We ran PBE+U on NaCr3Ni2O8 in Cm and found that its volume of the conventional unit cell is 310.2 Å³, its number of atoms in the cell is 28 and its volume per atom is 11.08 Å³.

We ran DFT (LDA) on RhCu2Al4 in I4/mmm and found that its unit-cell volume is 196.9 Å³ and its number of formula units Z is 2.

When tetragonal Sr<sub>2</sub>LaCu in #99 is calculated with DFT (LDA), the conventional cell volume is 132.2 Å³ and the number of atoms in the cell is 4.

We ran r2SCAN+rVV10 on monoclinic W<sub>3</sub>Te<sub>2</sub>Se<sub>4</sub> in #8 and found that its unit cell volume (Z = 2) is 406.3 Å³.

When BiSb3I12 in R3 is calculated with PET-OMat-S+D3(BJ) (machine-learned potential), the volume of the unit cell (hexagonal axes, 48 atoms) is 1959 Å³.

We ran DFT-HSE06 on ZnCd3Te4 in Pm-3m and found that its cell volume V is 216.6 Å³, its number of formula units Z is 1 and its volume per atom is 27.07 Å³.

When tetragonal MgWO<sub>4</sub> in #141 is calculated with MACE-MPA-0 (machine-learned potential), the cell volume V (Z = 4) is 321.0 Å³.

We ran rev-vdW-DF2 on orthorhombic CdMgSe<sub>2</sub> in #59 and found that its unit cell volume is 215.8 Å³ and its number of formula units Z is 2.

When orthorhombic NiAg<sub>2</sub> in #71 is calculated with MACE-MPA-0 (machine-learned potential), the unit cell volume is 93.45 Å³ and the number of atoms in the cell is 6.

When tetragonal BiCu2NdO2Se2 in No. 99 is calculated with PBEsol+U, the cell volume is 134.7 Å³ and the number of atoms in the cell is 8.

We ran DFT-PBEsol on rhombohedral PuAl<sub>3</sub> in #166 (remark: not the ground state) and found that its unit cell volume (hexagonal axes, Z = 9) is 674.4 Å³ and its volume per atom is 18.73 Å³.

We ran DFT-PBEsol on Dy1 Ir2 Si2 in I4/mmm, #139 and found that its volume of the unit cell (10 atoms) is 161.6 Å³ and its volume per atom is 16.16 Å³.

When Ag3Ni3Sn2 in P-6m2 is calculated with DFT-r2SCAN, the volume of the unit cell is 125.5 Å³ and the number of atoms in the cell is 8.

We ran r2SCAN+rVV10 on tetragonal YSc<sub>2</sub>Ni<sub>3</sub> in #123 and found that its unit-cell volume (6 atoms) is 99.13 Å³ and its volume per atom is 16.52 Å³.

We ran r2SCAN+rVV10 on monoclinic PdSb<sub>3</sub>Se<sub>6</sub> in #11 and found that its volume of the conventional unit cell (20 atoms) is 534.0 Å³.

When monoclinic Pb<sub>6</sub>S<sub>5</sub>Se in #10 is calculated with SevenNet-0 (machine-learned potential), the volume of the unit cell is 331.3 Å³ and the number of formula units Z is 1.

We ran DFT-PBE on trigonal CuCo in #164 and found that its volume of the unit cell (Z = 2) is 45.99 Å³.

We ran DFT-HSE06 on Mg2GeSiP4 in I-4 and found that its unit cell volume is 342.5 Å³, its number of atoms in the cell is 16 and its volume per atom is 21.41 Å³.

When tetragonal Be<sub>2</sub>InGa<sub>3</sub>Sn<sub>2</sub>As<sub>8</sub> in #81 is calculated with DFT-r2SCAN, the conventional cell volume (16 atoms) is 371.0 Å³.

When Ti4Ga3 in P6/mmm is calculated with optB86b-vdW, the cell volume V (7 atoms) is 108.4 Å³.

When triclinic PbLu<sub>2</sub>F<sub>8</sub> in #2 is calculated with DFT-HSE06, the cell volume V (Z = 2) is 292.4 Å³ and the volume per atom is 13.29 Å³.

When monoclinic PdCr<sub>2</sub>O<sub>6</sub> in #10 is calculated with DFT-r2SCAN, the unit cell volume is 175.3 Å³, the number of atoms in the cell is 18 and the volume per atom is 9.740 Å³.

We ran DFT-PBEsol on MoZn in P21/m and found that its conventional cell volume is 57.79 Å³ and its number of atoms in the cell is 4.

We ran rev-vdW-DF2 on WC-type NbN in #187 and found that its unit cell volume is 21.94 Å³ and its number of formula units Z is 1.

We ran DFT-r2SCAN on orthorhombic MgYZn<sub>2</sub>In in #22 and found that its volume of the unit cell (Z = 4) is 415.9 Å³.

We ran DFT-HSE06 on Ni2CuAuSn8 in I4/mmm and found that its cell volume is 525.8 Å³, its number of atoms in the cell is 24 and its volume per atom is 21.91 Å³.

When niggliite (PtSn) is calculated with vdW-DF2, the volume of the unit cell (Z = 2) is 93.28 Å³ and the volume per atom is 23.32 Å³.

We ran DFT-PBEsol on orthorhombic Cd<sub>3</sub>WN<sub>4</sub> in #31 and found that its unit cell volume (16 atoms) is 242.7 Å³ and its volume per atom is 15.17 Å³.

When tetragonal Rb<sub>5</sub>PH<sub>2</sub> in #123 is calculated with PBE+D3, the unit-cell volume is 307.8 Å³ and the number of formula units Z is 1.

When orthorhombic MgZnO<sub>2</sub> in #31 is calculated with rigid-ion Morse (force field), the volume of the unit cell is 95.08 Å³ and the number of atoms in the cell is 8.

We ran DFT-r2SCAN on trigonal FeS in #150 and found that its volume of the conventional unit cell (12 atoms) is 180.0 Å³.

We ran MACE-MPA-0 (machine-learned potential) on tetragonal Nb<sub>2</sub>VFe in #123 and found that its volume of the conventional unit cell is 60.61 Å³ and its number of formula units Z is 1.